Simulation summary

At the r²SCAN level, La2TaIr3 in R-3m, rhombohedral shows a formation energy of -0.76 eV atom⁻¹.